| Compound | Space group | System | Functional | Remark | Result |
|---|---|---|---|---|---|
| K3P6N11 | P4_132, no. 213 | N vacancy defect (VN), 12d: 0.12, 0.2, 0.45 | r2SCAN with HSE06 band edges | further charges may be stable | charge-state transition level (+1/0) referenced to the VBM 3.03 eV; charge-state transition level (+1/0) under the CBM 2.36 eV; charge-state transition level (0/-1) referenced to the VBM 3.48 eV; charge-state transition level (0/-1) under the CBM 1.92 eV; charge-state transition level (-1/-2) referenced to the VBM 4.38 eV; charge-state transition level (-1/-2) under the CBM 1.02 eV |
| LuBiO3 | Pnma, no. 62 | Bi self-interstitial (Bi_i) | DFT-HSE06 | further charges may be stable | charge-state transition level (+5/+3) referenced to the VBM 0.44 eV; charge-state transition level (+5/+3) under the CBM 3.52 eV; charge-state transition level (+3/+1) referenced to the VBM 1.74 eV; charge-state transition level (+3/+1) under the CBM 2.22 eV |